First-principles data

compound	symmetry	case	functional	remark	result
B$_6$Sb	R-3m, rhombohedral	-	r2SCAN+rVV10, harmonic	-	edge wavenumber ratio ν$_{high}$/ν$_{low}$ for the first gap in the r2SCAN lattice vibration spectrum (1 in the absence of a gap) 1.03; zero-point energy (ZPE) calculated with r2SCAN 113.3 meV/atom; DFT (r2SCAN) vibrational entropy at T = 298 K 66.5 J/(mol K)
GaIr$_3$	I4/mcm, tetragonal	-	PET-OMAD-S (machine-learned potential)	-	wavenumber of the lowest-lying optical phonon at the Brillouin zone centre (negative if imaginary) 75.60 cm⁻¹; α$_V$/3 (300 K) 7.291 10⁻⁶/K; Grüneisen coefficient at a temperature of 300 K 2.248; C$_p$ at 300 K 96.16 J/(mol K); S at 298.15 K 139.12 J/(mol K)
IrPt	R-3m	-	GGA-PBEsol	-	wavenumber of the lowest-lying optical phonon at the Brillouin zone centre (negative if imaginary) 111.5 cm⁻¹; α$_V$/3 (300 K) 7.241 10⁻⁶/K; CTE perpendicular to c at 300 K 6.816 10⁻⁶/K; linear thermal expansion coefficient parallel to the c axis at 300 K 8.093 10⁻⁶/K; Grüneisen coefficient at a temperature of 300 K 2.584; C$_p$ at 300 K 50.80 J/(mol K)
LuFeC2	Amm2	-	r2SCAN meta-GGA	-	E_above_hull 48 meV/atom; crystal binding energy relative to isolated atoms 6.32 eV/atom; DOS at the Fermi level 0.41 per eV per atom; bare Sommerfeld coefficient 3.92 mJ/(mol K²); ρ 9.16 g/cm3
MgO-doped SiO$_2$ glass (6 mol% MgO)	-	-	r2SCAN+rVV10	a learned potential made the glass	vibrational contribution to the entropy at 300 K 1.71 k_B per atom; zero-point energy per atom 104 meV/atom
Al$_5$CoNi$_2$Ru$_2$	P4/mmm, tetragonal	(110) slab, 4.2 Å thick layer	PBEsol+DMFT	-	Sommerfeld coefficient γ 30.15 mJ/(mol K²)
CoNbP	Pnma, orthorhombic	-	r2SCAN meta-GGA	-	phonon entropy S$_{ph}$(50 K) 2.4 J/(mol K); phonon entropy S$_{ph}$(100 K) 15.3 J/(mol K); phonon entropy S$_{ph}$(200 K) 46.2 J/(mol K); phonon entropy S$_{ph}$(298 K) 70.8 J/(mol K); phonon entropy S$_{ph}$(600 K) 119.1 J/(mol K); phonon entropy S$_{ph}$(1000 K) 156.6 J/(mol K)
Cu$_3$Sn with 5 of 10 Sn atoms replaced by Bi	-	-	r2SCAN meta-GGA	it fails the test of stability	volumetric change from elements to compound -9.45 %; heat of formation 0.0999 eV/atom; decomposition energy (compound minus competing phases) 0.11 eV/atom
AlFe$_2$Ti	P4/mmm, tetragonal	-	PBEsol+DMFT	-	Sommerfeld coefficient γ 16.260 mJ/(mol K²)
beryllium telluride (BeTe)	Pnma, orthorhombic	-	r2SCAN+rVV10, harmonic	-	edge wavenumber ratio ν$_{high}$/ν$_{low}$ for the first gap in the r2SCAN lattice vibration spectrum (1 in the absence of a gap) 2.06; zero-point energy (ZPE) calculated with r2SCAN 50.6 meV/atom; DFT (r2SCAN) vibrational entropy at T = 298 K 55.0 J/(mol K)
AsCrO$_6$Ti	P-31c, trigonal	-	r2SCAN+U	-	isochoric molar heat capacity at 50 K 9.9 J/(mol K); isochoric molar heat capacity at 100 K 42.3 J/(mol K); isochoric molar heat capacity at 200 K 112.5 J/(mol K); isochoric molar heat capacity at 298 K 156.6 J/(mol K); isochoric molar heat capacity at 600 K 203.4 J/(mol K); isochoric molar heat capacity at 1000 K 216.0 J/(mol K)
AlMgSn$_2$Sr	I-4m2, tetragonal	-	r2SCAN meta-GGA	-	E_above_hull 62 meV/atom; crystal binding energy relative to isolated atoms 3.10 eV/atom; DOS at the Fermi level 0.32 per eV per atom; bare Sommerfeld coefficient 3.75 mJ/(mol K²); ρ 4.61 g/cm3; formation enthalpy with spin-orbit coupling -0.374 eV/atom
CoPrSi	P4/nmm, tetragonal	-	r2SCAN+rVV10	-	isochoric molar heat capacity at 50 K 16.5 J/(mol K); isochoric molar heat capacity at 100 K 39.6 J/(mol K); isochoric molar heat capacity at 200 K 60.6 J/(mol K); isochoric molar heat capacity at 298 K 67.8 J/(mol K); isochoric molar heat capacity at 600 K 72.9 J/(mol K); isochoric molar heat capacity at 1000 K 74.1 J/(mol K)
Co$_4$GaY	F-43m, cubic	uniaxial strain ε = -1% along [001]	PBEsol+DMFT	-	Sommerfeld coefficient γ 85.38 mJ/(mol K²)
pyrite-type PdN2	Pa-3	-	r2SCAN meta-GGA	-	isochoric molar heat capacity at 50 K 9.3 J/(mol K); isochoric molar heat capacity at 100 K 24.9 J/(mol K); isochoric molar heat capacity at 200 K 45.9 J/(mol K); isochoric molar heat capacity at 298 K 55.5 J/(mol K); isochoric molar heat capacity at 600 K 66.6 J/(mol K); isochoric molar heat capacity at 1000 K 71.1 J/(mol K)
F$_5$InZn	C2/c, monoclinic	-	r2SCAN meta-GGA	-	isochoric molar heat capacity at 50 K 35.7 J/(mol K); isochoric molar heat capacity at 100 K 82.6 J/(mol K); isochoric molar heat capacity at 200 K 130.2 J/(mol K); isochoric molar heat capacity at 298 K 149.8 J/(mol K); isochoric molar heat capacity at 600 K 167.3 J/(mol K); isochoric molar heat capacity at 1000 K 172.2 J/(mol K)
Sn3Bi	Immm	-	r2SCAN+rVV10	-	E_above_hull 98 meV/atom; crystal binding energy relative to isolated atoms 3.14 eV/atom; DOS at the Fermi level 0.47 per eV per atom; bare Sommerfeld coefficient 4.44 mJ/(mol K²); ρ 8.19 g/cm3; formation enthalpy with spin-orbit coupling 0.108 eV/atom
ordered Ni$_3$Te$_{1.5}$Se$_{0.5}$	R3, rhombohedral	-	PBEsol+DMFT	-	Sommerfeld coefficient γ 6.850 mJ/(mol K²)
Ga$_3$In$_4$Sr$_2$Zn	P-4m2, tetragonal	-	r2SCAN meta-GGA	-	E_above_hull 35 meV/atom; crystal binding energy relative to isolated atoms 2.72 eV/atom; DOS at the Fermi level 0.26 per eV per atom; bare Sommerfeld coefficient 6.1 mJ/(mol K²); ρ 6.13 g/cm3
FeRh4In5	P4/mmm	on the lattice of FeCo4In5	PBEsol+DMFT	-	Sommerfeld coefficient γ 20.36 mJ/(mol K²)
CoIrSc$_2$	Fm-3m, cubic	(110) slab, 8.9 Å thick layer	PBEsol+DMFT	-	Sommerfeld coefficient γ 10.008 mJ/(mol K²)
ordered YMg$_{0.25}$Zn$_{0.75}$	Pmmm, orthorhombic	-	r2SCAN meta-GGA	-	E_above_hull 16 meV/atom; crystal binding energy relative to isolated atoms 3.13 eV/atom; DOS at the Fermi level 0.96 per eV per atom; bare Sommerfeld coefficient 4.54 mJ/(mol K²); ρ 5.03 g/cm3
Lu$_3$MgN	Pm-3m, cubic	-	PET-OMAD-S (machine-learned potential)	-	wavenumber of the lowest-lying optical phonon at the Brillouin zone centre (negative if imaginary) 94.02 cm⁻¹; α$_V$/3 (300 K) 8.139 10⁻⁶/K; Grüneisen coefficient at a temperature of 300 K 1.143; C$_p$ at 300 K 115.50 J/(mol K); S at 298.15 K 174.55 J/(mol K)
Ca$_2$CuRhSn$_4$	Amm2, orthorhombic	-	r2SCAN meta-GGA	-	E_above_hull 27 meV/atom; crystal binding energy relative to isolated atoms 3.85 eV/atom; DOS at the Fermi level 0.34 per eV per atom; bare Sommerfeld coefficient 6.40 mJ/(mol K²); ρ 6.63 g/cm3; formation enthalpy with spin-orbit coupling -0.529 eV/atom
Sc$_2$SiZn	P2$_1$/m, monoclinic	-	r2SCAN meta-GGA	-	E_above_hull 65 meV/atom; crystal binding energy relative to isolated atoms 4.15 eV/atom; DOS at the Fermi level 0.73 per eV per atom; bare Sommerfeld coefficient 6.88 mJ/(mol K²); ρ 4.01 g/cm3
MoSi$_2$Ta$_5$	P-4m2, tetragonal	-	PBEsol+DMFT	-	Sommerfeld coefficient γ 19.408 mJ/(mol K²)
Co2CuIn4	C2/m	on the lattice of Co2CuAl4	PBEsol+DMFT	-	Sommerfeld coefficient γ 19.635 mJ/(mol K²)
Ga$_3$Ge$_2$O$_{14}$Sr$_3$Ta	P321, trigonal	-	r2SCAN, harmonic, at constant volume	-	C$_v$ (r2SCAN, harmonic, T = 298 K) 435 J/(mol K)
CuMnSc$_2$Si$_4$	Amm2, orthorhombic	in the unit cell of Sc$_2$MnCuGa$_4$	PBEsol+DMFT	-	Sommerfeld coefficient γ 16.912 mJ/(mol K²)
Ag$_2$Au$_9$Sn	P4/mmm, tetragonal	-	r2SCAN meta-GGA	-	E_above_hull 36 meV/atom; crystal binding energy relative to isolated atoms 3.34 eV/atom; DOS at the Fermi level 0.33 per eV per atom; bare Sommerfeld coefficient 9.4 mJ/(mol K²); ρ 16.24 g/cm3; formation enthalpy with spin-orbit coupling -0.020 eV/atom
tantalum diarsenide (TaAs$_2$)	C2/m, monoclinic	-	GGA-PBEsol	-	wavenumber of the lowest-lying optical phonon at the Brillouin zone centre (negative if imaginary) 123.8 cm⁻¹; α$_V$/3 (300 K) 6.638 10⁻⁶/K; Grüneisen coefficient at a temperature of 300 K 1.325; C$_p$ at 300 K 70.50 J/(mol K); S at 298.15 K 91.29 J/(mol K)
InTi$_4$	-	(010)-oriented film, thickness ≈ 8 Å, indexed as {001} in the underlying tetragonal cell	PBEsol+DMFT	-	Sommerfeld coefficient γ 34.595 mJ/(mol K²)